DFT results

Q: What does r2SCAN+rVV10 give for Ge2 S1 Se1 (P21/m)?
A: The average on-site force constant of Ge is 96 N/m, the average on-site force constant of Se is 108 N/m and the average on-site force constant of S is 104 N/m.

Q: What does r²SCAN give for LaPd5 (P6/mmm)?
A: The average on-site force constant of La is 54 N/m and the average on-site force constant of Pd is 134 N/m.

Task: estimate the r²SCAN result for O9 Sr3 W2 (C2/c).
Answer: average on-site force constant of Sr 99 N/m, average on-site force constant of W 731 N/m and average on-site force constant of O 228 N/m

Q: What does r2SCAN+rVV10 give for Cr1 Mo1 S4 (P-6m2)?
A: The average on-site force constant of Cr is 269 N/m, the average on-site force constant of Mo is 430 N/m and the average on-site force constant of S is 188 N/m.

Q: What does r²SCAN give for Ca1 S7 Y4 (Cm)?
A: The average on-site force constant of Ca is 100 N/m, the average on-site force constant of Y is 128 N/m and the average on-site force constant of S is 106 N/m.

Q: What does r²SCAN give for Ag1 Al1 O8 Si3 (P-1)?
A: The average on-site force constant of Ag is 47 N/m, the average on-site force constant of Al is 466 N/m, the average on-site force constant of Si is 772 N/m and the average on-site force constant of O is 377 N/m.

Q: What does r2SCAN+U give for BaYCuFeO5 (P4mm)?
A: The average on-site force constant of Ba is 100 N/m, the average on-site force constant of Y is 181 N/m, the average on-site force constant of Cu is 226 N/m, the average on-site force constant of Fe is 291 N/m and the average on-site force constant of O is 157 N/m.

Q: What does r²SCAN give for Hf5 N8 Sc3 (R-3m)?
A: The average on-site force constant of Sc is 202 N/m, the average on-site force constant of Hf is 251 N/m and the average on-site force constant of N is 208 N/m.

Task: estimate the r²SCAN result for CaCu5-type YCu5.
Answer: average on-site force constant of Y 90 N/m and average on-site force constant of Cu 110 N/m

Q: What does r2SCAN+rVV10 give for C8H12FeK2N12 (R-3)?
A: The average on-site force constant of K is 37 N/m, the average on-site force constant of Fe is 586 N/m, the average on-site force constant of C is 774 N/m, the average on-site force constant of N is 743 N/m and the average on-site force constant of H is 269 N/m.

Q: What does r²SCAN give for Ga1 Ru1 U1 (P-62m)?
A: The average on-site force constant of U is 113 N/m, the average on-site force constant of Ru is 93 N/m and the average on-site force constant of Ga is 121 N/m.

Q: What does r2SCAN+rVV10 give for ThRhSb (F-43m)?
A: The average on-site force constant of Th is 175 N/m, the average on-site force constant of Rh is 75 N/m and the average on-site force constant of Sb is 127 N/m.

Task: estimate the r2SCAN+rVV10 result for C18H16MnN5O4 (P-1).
Answer: average on-site force constant of Mn 336 N/m, average on-site force constant of C 794 N/m, average on-site force constant of O 427 N/m, average on-site force constant of N 661 N/m and average on-site force constant of H 231 N/m

Q: What does r²SCAN give for Ga2 Mg2 N4 Sr1 (Cm)?
A: The average on-site force constant of Sr is 93 N/m, the average on-site force constant of Mg is 200 N/m, the average on-site force constant of Ga is 262 N/m and the average on-site force constant of N is 222 N/m.

Task: estimate the r2SCAN+U result for CoSc2IrO8 (Cmmm).
Answer: average on-site force constant of Co 221 N/m, average on-site force constant of Sc 197 N/m, average on-site force constant of Ir 804 N/m and average on-site force constant of O 200 N/m

Task: estimate the r²SCAN result for Na2WO4 (sodium wolframate) (Fd-3m).
Answer: average on-site force constant of Na 58 N/m, average on-site force constant of W 1056 N/m and average on-site force constant of O 272 N/m

Q: What does r²SCAN give for H4 K2 Pt1 (P42/mnm)?
A: The average on-site force constant of K is 32 N/m, the average on-site force constant of Pt is 354 N/m and the average on-site force constant of H is 92 N/m.

Task: estimate the r2SCAN+rVV10 result for As1 Cu1 Te3 (Cmc21).
Answer: average on-site force constant of Cu 78 N/m, average on-site force constant of As 55 N/m and average on-site force constant of Te 95 N/m

Task: estimate the r²SCAN result for Ba1 O3 Pd1 Sr1 (C2/m).
Answer: average on-site force constant of Ba 111 N/m, average on-site force constant of Sr 116 N/m, average on-site force constant of Pd 300 N/m and average on-site force constant of O 130 N/m

Q: What does r2SCAN+U give for Cr3 H6 K1 O14 S2 (R-3m)?
A: The average on-site force constant of K is 49 N/m, the average on-site force constant of Cr is 400 N/m, the average on-site force constant of H is 272 N/m, the average on-site force constant of S is 1218 N/m and the average on-site force constant of O is 396 N/m.

Task: estimate the r²SCAN result for Bi1 Ca2 Hf1 O6 (R3).
Answer: average on-site force constant of Ca 131 N/m, average on-site force constant of Bi 268 N/m, average on-site force constant of Hf 317 N/m and average on-site force constant of O 141 N/m

Q: What does r2SCAN+U give for Al1 La2 Ni1 O6 (C2/m)?
A: The average on-site force constant of La is 180 N/m, the average on-site force constant of Ni is 383 N/m, the average on-site force constant of Al is 274 N/m and the average on-site force constant of O is 176 N/m.

Task: estimate the r²SCAN result for KSrAsO4·8H2O (I41md).
Answer: average on-site force constant of K 49 N/m, average on-site force constant of Sr 119 N/m, average on-site force constant of H 258 N/m, average on-site force constant of As 796 N/m and average on-site force constant of O 438 N/m

Q: What does r²SCAN give for Al1 Ge1 Na1 (P4/nmm)?
A: The average on-site force constant of Na is 28 N/m, the average on-site force constant of Al is 110 N/m and the average on-site force constant of Ge is 106 N/m.

Q: What does r²SCAN give for Cu1 K1 S4 Tb2 (Cmcm)?
A: The average on-site force constant of K is 36 N/m, the average on-site force constant of Tb is 133 N/m, the average on-site force constant of Cu is 63 N/m and the average on-site force constant of S is 113 N/m.

Q: What does r²SCAN give for Se4 Ta3 (P63/m)?
A: The average on-site force constant of Ta is 225 N/m and the average on-site force constant of Se is 165 N/m.

Task: estimate the r²SCAN result for I1 Na1 O6 Pb2 (P21/c).
Answer: average on-site force constant of Na 62 N/m, average on-site force constant of Pb 83 N/m, average on-site force constant of I 826 N/m and average on-site force constant of O 190 N/m

Task: estimate the r2SCAN+rVV10 result for FrRb2Au3Sb2 (R-3m).
Answer: average on-site force constant of Fr 20 N/m, average on-site force constant of Rb 29 N/m, average on-site force constant of Au 72 N/m and average on-site force constant of Sb 121 N/m

Q: What does r2SCAN+rVV10 give for As1 Ca1 Sb1 Sr1 Zn1 (Cmc21)?
A: The average on-site force constant of Sr is 58 N/m, the average on-site force constant of Ca is 87 N/m, the average on-site force constant of Zn is 74 N/m, the average on-site force constant of Sb is 101 N/m and the average on-site force constant of As is 98 N/m.

Q: What does r²SCAN give for O3 Se1 Y3 (R-3)?
A: The average on-site force constant of Y is 201 N/m, the average on-site force constant of O is 158 N/m and the average on-site force constant of Se is 121 N/m.

Task: estimate the r²SCAN result for As4 Cd1 Ga4 S1 (R3m).
Answer: average on-site force constant of Cd 95 N/m, average on-site force constant of Ga 155 N/m, average on-site force constant of As 176 N/m and average on-site force constant of S 133 N/m

Q: What does r²SCAN give for InP3O9 (Cc)?
A: The average on-site force constant of In is 289 N/m, the average on-site force constant of P is 1044 N/m and the average on-site force constant of O is 402 N/m.